Computed values

1. MgCdTe2 (Cm, #8): GGA-PBEsol cell volume 540.8 Å³, number of formula units Z 4
2. TaZr2S6 (P-3m1, #164): r²SCAN+D3(BJ) unit cell volume (Z = 1) 193.7 Å³
3. FeCoNi6B4 (Amm2, #38): GGA-PBEsol unit cell volume 203.8 Å³, number of atoms in the cell 24
4. PtTl4 (Im-3m, #229): r²SCAN cell volume V 291.7 Å³, number of atoms in the cell 10, volume per atom 29.17 Å³